DFT results

## monoclinic Ce₂La₃N₆Np in No. 12
r2SCAN meta-GGA results
unsigned on-site spin magnetic moment (Ce, w/ SOC): 0.51 μ_B
unsigned on-site spin magnetic moment (Np, w/ SOC): 2.52 μ_B

## KNaMg2Sb2 in P4mm
r2SCAN+rVV10 results
electric field gradient Vzz at K: 0.109 ×10²¹ V/m²
η of the EFG at K: 0.00
abs(CQ) for K: 0.159 MHz
maximum potassium nuclear quadrupole resonance (NQR) frequency: 0.080 MHz
electric field gradient Vzz at Na: 0.064 ×10²¹ V/m²
η of the EFG at Na: 0.00

## cubic CaO₁₂Pd₃Ti₄ in No. 204
HSE06 hybrid DFT results
calculated direct gap Eg^dir: 2.14 eV
calculated E_gap with SO coupling: 2.13 eV

## monoclinic Au₂Cs₃P₂Rb in No. 6
HSE06 hybrid DFT results
calculated bandgap: 1.28 eV

## orthorhombic Cd₂O₃Zn in No. 44, Cdᵢ
r2SCAN with HSE06 band edges results
remark: further charges may be stable
(+2/+1) level relative to the valence band maximum: 1.22 eV
(+2/+1) level's depth below the conduction band minimum: 0.04 eV
(+1/0) level relative to the valence band maximum: 1.25 eV
(+1/0) level's depth below the conduction band minimum: 0.01 eV

## orthorhombic CrMo in No. 74
r2SCAN meta-GGA results
per-atom electron population of the occupied Mo(4d) states: 5.2
occupied Mo 4d band center relative to the Fermi level: -2.84 eV
per-atom electron population of the occupied Cr(3d) states: 5.0
occupied Cr 3d band center relative to the Fermi level: -2.32 eV

## orthorhombic Pb₂SSe₃Sn₂ in No. 25
r2SCAN meta-GGA results
E_form: -0.53 eV per atom

## trigonal Bi₂SbTe₃ in No. 164
r2SCAN+rVV10 results
mean atomic volume: 34.2 Å^3/atom

## orthorhombic Au₃Ca₂In in No. 69
r2SCAN meta-GGA results
ρ × λ (worst axis): 17.3 ×10⁻¹⁶ Ω m²

## rhombohedral AlInO₃ in No. 148, electrons in the conduction band
HSE06+SOC results
Seebeck coefficient S at room temperature and doping concentration 1e+18 cm⁻³: -343 μV K⁻¹
Seebeck coefficient S at room temperature and doping concentration 1e+19 cm⁻³: -160 μV K⁻¹
Seebeck coefficient S at room temperature and doping concentration 1e+20 cm⁻³: -44 μV K⁻¹

## monoclinic Br₅N₂Tl₄ in No. 12
r2SCAN+rVV10 results
⟨q_Bader⟩(Tl): 0.74 e
⟨q_Bader⟩(N): -0.04 e
⟨q_Bader⟩(Br): -0.58 e

## tetragonal O₅Pr₂S₂Ti₂ in No. 139
r2SCAN meta-GGA results
ε_inf: 6.20
refractive index (RI): 2.49
optical anisotropy Δn: 0.015
sub-gap reflectivity R: 0.182
electronic polarisability: 26.5 Å³ per formula unit
wavenumber of the highest-lying longitudinal polar phonon: 1027 cm⁻¹

## orthorhombic CaPt₅Sn₂ in No. 71
r2SCAN meta-GGA results
per-atom electron population of the occupied Pt(5d) states: 9.1
occupied Pt 5d band center relative to the Fermi level: -3.36 eV
per-atom electron population of the occupied Sn(5s) states: 1.5
occupied Sn 5s band center relative to the Fermi level: -8.28 eV
per-atom electron population of the occupied Sn(5p) states: 2.8
occupied Sn 5p band center relative to the Fermi level: -4.27 eV

## trigonal BaSn₂ in No. 164, electrons in the conduction band
r2SCAN+SOC results
remark: The undoped crystal's own electrons and holes change the coefficient by 10 μV/K or more up to 10²⁰ per cm³ at 300 K, up to 10²⁰ at 600 K and up to 10²⁰ at 900 K, and the second set's often at heavier doping and lower temperature too. Those values, of which some even have their sign reversed, hang on the overlap, and on giving electrons and holes the same relaxation time. r2SCAN can close a real gap. HSE06 gives these bands no gap
peak thermoelectric power factor per relaxation time at room temperature: 27 ×10¹⁰ W/(m K² s)
peak thermoelectric power factor per relaxation time at 600 K: 71 ×10¹⁰ W/(m K² s)
peak thermoelectric power factor per relaxation time at 900 K: 110 ×10¹⁰ W/(m K² s)

## tetragonal strontium titanium trioxide (SrTiO₃) in No. 99, Al_Ti, growth conditions most conducive to defect formation
r2SCAN with HSE06 band edges results
remark: By its imaginary polar vibration the perfect crystal would distort at 0 K, and these numbers are for the undistorted form
formation energy in the +1 charge state with the Fermi level at the valence band maximum: 0.58 eV

## hexagonal AlCTaZr in No. 187
MACE-MPA-0 (machine-learned potential) results
lowest zone-center optical phonon frequency (negative if imaginary): 57.25 cm⁻¹